Computed values

Ca2Mg2Al15 (R-3m)
functional: r2SCAN
remark: metallic, and in good metals electrons carry most of the heat
bulk/shear modulus ratio: 2.33
longitudinal wave speed c_L: 6.58 km/s
transverse acoustic velocity: 3.44 km/s
Debye sound velocity v_D: 3.85 km/s
Debye temperature: 431 K
κ_min: 1.1 W m⁻¹ K⁻¹

KZn4P3 (R-3m, #166), Ba at the K position (Ba_K), growth conditions most conducive to defect formation
functional: r2SCAN with HSE06 band edges
remark: further charges may be stable
ΔE_f(q = +1) with the Fermi energy at the VBM: 0.11 eV
ΔE_f(q = 0) with the Fermi energy at the VBM: 1.30 eV

MgRh2Zn2Ga2 (R-3m, #166)
functional: r2SCAN
size of the Ga NMR quadrupolar coupling C_Q: 39.7 MHz
highest nuclear quadrupole resonance frequency of gallium: 19.9 MHz

MnPd2Cu (P4/mmm, #123)
functional: r2SCAN + spin-orbit coupling
orbital contribution to the Pd magnetic moment with spins oriented along the c axis: 0.009 Bohr magnetons

Sc3CoAl3Si2 (P-62m, #189)
functional: r2SCAN
DOS at E_F: 0.30 per eV per atom

C6H6N6S (P2_1/c, #14)
functional: r2SCAN+rVV10 shifted to the HSE06 gap
absorption threshold for vertical transitions at α = 1 μm⁻¹: 4.79 eV
calculated E_onset − E_g: 0.01 eV
absorption threshold for vertical transitions at α = 10 μm⁻¹: 4.97 eV
α at 589 nm (direct transitions only): 0.00 per μm
ideal solar cell efficiency for a 0.5 μm thick absorber with direct absorption only: 0.0 %

NaNd2OsO6 (P2_1/c, #14)
functional: r2SCAN
maximum phonon wavenumber: 708 cm⁻¹
phonon band center: 322 cm⁻¹
Debye characteristic temperature from the first moment of the phonon spectrum: 618 K
maximum phonon gap: 36 cm⁻¹
zero-point vibrational energy: 59.9 meV atom⁻¹
mass-specific isochoric heat capacity at 298 K: 0.333 J/g·K

AuNbS3 (P21/m)
functional: r2SCAN+rVV10
m_e*[010]: 0.39 m0
electron m* at 10° relative to [101]: 0.62 m0
m_e* along [10−1]: 0.87 m0

BaCdS2 (R-3m, #166)
functional: PBEsol
heat of formation: -1.16 eV atom⁻¹

ZnAs2 (Pa-3, #205)
functional: r2SCAN
crystallographic density D_x: 6.037 g/cm³
avg. NN distance r_NN: 2.445 angstrom
unit cell dimension a: 6.187 angstrom
shortest Zn nearest-neighbor distance: 2.596 angstrom
measured: ZnAs2 (monoclinic, P21/c): density = 4.94 g/cm³

CoRhSi (P4/nmm, #129)
functional: r2SCAN + spin-orbit coupling
orbital moment per Co atom (M ∥ a): 0.052 Bohr magnetons

corundum Al2O3, interstitial Mn (Mn_i) diffusion, q=+3, unpaired electrons: 2
functional: RPA+ on r2SCAN's orbitals
remark: If the spin changes on the way, to 4 unpaired electrons, the barrier in r2SCAN could be as low as 2.45 eV; In HSE06 the form with 4 unpaired electrons is 0.11 eV lower, and its own barrier is 2.27 eV; this method missed its lab check
three-dimensional diffusion barrier: 4.14 eV

Rb2HfCl2I4 (C2/m, #12)
functional: r2SCAN+D3(BJ)
heat of formation: -1.86 eV atom⁻¹

MnRh2 (C2/m), on the lattice of MnPd2
functional: PBEsol
calculated E_g: 0.00 eV

Ba2C2Te (C2/m, #12)
functional: r2SCAN+D3(BJ)-ATM
electron band mass: 0.48 m0

Cd2Mg4S5Se (R3m)
functional: PBE0
minimum optical phonon frequency ω_min at the Γ point (imaginary modes negative): 30.44 cm⁻¹